Simulation summary

Y4Na4Ba in I4/mmm, #139
functional: DFT-r2SCAN
cell volume (Z = 2): 655.0 Å³
volume per atom: 36.39 Å³

Zn3S2Se in R3m, #160
functional: CHGNet 0.3.0 (machine-learned potential)
cell volume (hexagonal axes, Z = 3): 384.2 Å³
volume per atom: 21.34 Å³